Computed values

[r2SCAN+U] ZnNiGe2O6 (P21/c): unit-cell volume = 454.0 Å³, number of formula units Z = 4, volume per atom = 11.35 Å³
[HSE] Sc2Zr2O7 (Fd-3m): cell volume V (88 atoms) = 1056 Å³, volume per atom = 12.00 Å³
[r2SCAN+rVV10] Al2ZrS5 (P21/m): cell volume V (16 atoms) = 352.5 Å³
[GGA-PBEsol] Co3Pd8 (C2/m, No. 12): unit cell volume = 300.2 Å³, number of atoms in the cell = 22
[PW91] CaCu5 (P6/mmm, No. 191): volume of the conventional unit cell (Z = 1) = 91.37 Å³
[r2SCAN+U] Ba8Mn13Ge3O40 (P-1, No. 2): volume of the conventional unit cell (64 atoms) = 817.9 Å³, volume per atom = 12.78 Å³
[r²SCAN] GeSc2Te4 (I-4, No. 82): unit-cell volume (Z = 2) = 524.9 Å³, volume per atom = 37.49 Å³
[PET-OMat-S (machine-learned potential)] LiZrIrSn (F-43m, No. 216): volume of the conventional unit cell (16 atoms) = 273.1 Å³